Compound & Space group & Functional & Remark & Ratio of κ$_{ph}$ along the most conductive direction to that along the least conductive (300 K, Boltzmann equation, r²SCAN+U) & Smallest eigenvalue of the κ$_{lat}$ tensor (r2SCAN+U, T = 300 K) [W/(m K)] & Directionally averaged κ$_{L}$ at 300 K (BTE, r2SCAN+U) [W/(m K)] \\
\hline
Sr$_{4}$Mn$_{3}$O$_{10}$ & Cmce & Boltzmann equation in r2SCAN+U & without scattering by spins & 1.96 & 1.35 & 2.00 \\